Simulation summary

Sr2CuNiN2 in P2_1/c, monoclinic by r2SCAN -> mean atomic volume 17.6 Å³ per atom
amorphous Si2N2O, Cl on N's site, mean over sites by HSE06 (remark: this method missed its lab check in oxides; a learned potential made the glass; only 3 of 6 sites gave a value) -> vertical trap level above the valence band edge for q = -1 → 0 1.64 eV, vertical charge transition level below the CBM, charge -1 to 0 2.94 eV
cubic MgSc2S4 (100) covered by orthorhombic MoO3 (100) by r²SCAN+rVV10 -> interfacial work of separation 0.68 J/m^2, d_min (film–substrate) 1.99 Å, interfacial dipole 1.55 eV
C16H14CdN6S4 in P-1, triclinic by r²SCAN+rVV10 -> ΔE(VB1–VB2) 0.01 eV
Ge2TeSe in Pm, monoclinic, fluorine incorporated on the tellurium sublattice by HSE06 -> (+/0) defect level above the top of the valence band 0.20 eV, (+/0) defect level below the bottom of the conduction band 0.00 eV
RhIrZn2 in Fm-3m, cubic by r2SCAN -> Rh 4d PDOS at EF (states/eV/Rh atom) 0.93, Ir 5d PDOS at EF (states/eV/Ir atom) 0.94, Zn 3d PDOS at EF (states/eV/Zn atom) 0.034
CdInSbTe in R3m, rhombohedral, 300 K by r²SCAN+rVV10 -> cubic-to-harmonic force ratio in percent at classical thermal displacements 21, percent of heat-carrying phonon scattering due to four-phonon processes 26, percent of lattice heat conduction due to interband phonon tunneling 1
BaSn3I8 in R-3m, rhombohedral by r²SCAN+rVV10 -> ionization potential (IP) of the isolated layer 6.25 eV, electron affinity (EA) of a single layer 3.76 eV, vertical distance between the top and bottom atoms of a layer 3.74 Å, strain ε of the layer when freed from the bulk -0.3 %, interlayer d-spacing of the bulk 7.01 Å, closest interlayer contact distance 4.16 Å
RbCrSe2 in R-3m, rhombohedral, moments aligned ↑↑↓↓ by TASK -> net magnetization 0.00 μB per atom
CsRbNa2I4 in P2/m, monoclinic by r²SCAN+rVV10 -> electron DOS mass mde 0.33 m_e, conduction band effective density of states Nc at 300 K 4.7e+18 per cm³, energy difference between the first and second conduction bands 0.59 eV, mh 2.7 m_e, effective hole mass for density of states calculations 3.4 m_e, Nv at 300 K 1.6e+20 per cm³
ZnBe2S3 in Fdd2, orthorhombic by r2SCAN (remark: signs depend on the cell's orientation) -> piezoelectric strain constant d15 1.3 pC/N, piezoelectric strain constant d24 -1.0 pC/N, piezoelectric strain constant d31 0.6 pC/N, piezoelectric strain constant d32 -0.7 pC/N, piezoelectric strain constant d33 0.1 pC/N
Co5Ga6 in Immm, orthorhombic by r2SCAN -> mean atoms-in-molecules (AIM) charge on Co -0.35 e, mean atoms-in-molecules (AIM) charge on Ga 0.29 e
brushite CaHPO4·2H2O by r²SCAN+rVV10 and r²SCAN (remark: signs depend on the cell's orientation) -> piezoelectric strain constant d31 1.0 pC/N, piezoelectric strain constant d32 0.6 pC/N, piezoelectric strain constant d33 -4.7 pC/N, piezoelectric strain constant d35 5.0 pC/N
ZnTe in P42/mnm by r²SCAN+rVV10 -> energy above the hull (EAH) 67 meV per atom, cohesive energy 2.56 eV atom⁻¹, ρ 5.42 g/cm³, formation energy with SOC -0.458 eV atom⁻¹; vs observed: ZnTe (F-43m): cohesive energy = 2.28 eV per atom (heats of formation); ZnTe (zinc blende, F-43m): density = 5.54 g/cm³; ZnTe (zincblende, F-43m): formation enthalpy = -119.2 kJ/mol (298 K)
Co in place of Ti at the interface of C49-TiSi2(010) on Si0.5Ge0.5(001), 1.62×10¹⁴ per cm² by HSE06 (remark: another sort of site lies lower; an idealized interface; the same calculation in r2SCAN failed its lab check) -> relative energy of a dopant substituting for Ti in the 2nd atomic layer of C49-TiSi2 (main interface site = 0) 0.00 eV, relative energy of a dopant substituting for Ti in bulk C49-TiSi2 (main interface site = 0) 1.65 eV
Sr2Ca3Ga4 in P21/c by r2SCAN -> electric field gradient Vzz at Sr 5.44 ×10²¹ V/m², EFG asymmetry (Sr) 0.69, size of the Sr NMR quadrupolar coupling CQ 40.1 MHz, highest Sr NQR frequency 6.43 MHz